* Ti2WGa [Fm-3m]: r2SCAN elastic shear modulus 66 GPa, E-modulus 176 GPa
* SrSc4Si5O17 [P21/m]: r2SCAN elastic shear modulus 67.7 GPa, E-modulus 174 GPa, ν 0.29, volumetric mass density 3.53 g/cm3, bulk modulus under hydrostatic loading 135 GPa, universal anisotropy factor AU 0.42
* Ag₂Mg₂CdTe₄ [#12]: r2SCAN+rVV10 elastic shear modulus 19 GPa, E-modulus 49 GPa
* C₁₂H₁₀Cl₂NNaO₅ [#2]: r2SCAN+rVV10 elastic shear modulus 7.4 GPa, E-modulus 19.7 GPa, ν 0.33, volumetric mass density 1.77 g/cm3, bulk modulus under hydrostatic loading 15.5 GPa, universal anisotropy factor AU 6.0